crystal  space group  method  remark  E_f [eV atom⁻¹]  lab value
HfSnS3  Pnma  HSE06+D3  -  -1.29  -
SrLa2YSe4  P2/m  r²SCAN+rVV10  -  -2.20  -
ordered Cd0.5Zn0.5As2  Pc  r²SCAN+rVV10  -  -0.14  -
Li2TaO3  Pc  DFT-r2SCAN  -  -2.65  -
YIr3Si2  P6/mmm  PET-OMat-S (machine-learned potential)  -  -0.92  -
Ti4Cr  I4/m  OFR2  doubtful: it includes the strain energy of another functional's geometry  0.04  -
(BF3)(PF3)  P2_12_12_1  r²SCAN+rVV10  -  -2.75  -
V2CrCo  P4/mmm  DFT-r2SCAN  -  -0.08  -
Cs2RbSnF6  R-3m  DFT-r2SCAN  -  -2.83  -
ordered Ta2.5Nb1.5Au  Amm2  DFT-HSE06  -  -0.07  -
SiO2  I-4  DFT-r2SCAN  -  -3.01  SiO2 (amorphous, glass): formation enthalpy -903.49 kJ/mol
double perovskite K2LiAlH6  -  DFT (LDA)  doubtful: it includes the strain energy of another functional's geometry  -0.43  -
NbWPd2  Pmmm  OFR2  -  -0.11  -
Na2Ga2GeS6  Fdd2  DFT-r2SCAN  -  -0.97  -
Li2CoSiO4  Pmn21  r²SCAN+U  -  -2.45  -
ordered Cs0.5Na0.5C  Pmmn  DFT (LDA)  -  0.41  -
stibiocolumbite (NbSbO4)  -  r²SCANh  -  -2.30  -
Y2Ru3Ir  R-3m  DFT-r2SCAN  -  -0.46  -
ordered Mg0.4Cd0.6S0.2Se0.8  Imm2  PET-MAD-S 1.6+D3(BJ) (machine-learned potential)  -  -1.06  -
YInSnBr6  P312  r²SCAN+rVV10  -  -1.36  -
Cd3Se2Te  C2  DFT-PBEsol  -  -0.40  -
SrPbTe2  R-3m  r²SCAN+rVV10  -  -1.24  -
V8Mn2Co  C2/m  DFT-r2SCAN  -  -0.10  -
Ti3O2  R-3c  DFT-r2SCAN  -  -2.26  -